Simulation summary

compound	space group	theory	result
HfSiC2	R3m	PBEsol	mass density 7.339 g/cm^3; mean distance to the closest neighbouring atom 1.965 Å; a-axis length 3.288 Å; c lattice constant 16.72 Å; average nearest-neighbor distance at the 4-coordinate Hf site 2.128 Å
LiNiRhCl6	R3	r²SCAN	mass density 3.30 g/cm^3; formation energy with respect to competing phases -8 meV atom⁻¹; atomization energy per atom 3.38 eV atom⁻¹
MnCrI5	I-4	r2SCAN+U	mass density 4.91 g/cm^3; formation energy with respect to competing phases 151 meV atom⁻¹; DOS at the Fermi level 0.43 per eV per atom
Ba2ZrSnO6	Fm-3m	r²SCAN	mass density 6.67 g/cm^3; formation energy with respect to competing phases -11 meV atom⁻¹; atomization energy per atom 6.06 eV atom⁻¹